First-principles data

At the LDA level, GaB2As2Sb (Imm2) shows a volume of the conventional unit cell of 210.7 Å³ and a number of atoms in the cell of 12.